First-principles data

We ran r²SCAN+rVV10 on KTlS (P2_1/m) and found that its cell volume V is 184.0 Å³, its number of formula units Z is 2 and its volume per atom is 30.66 Å³.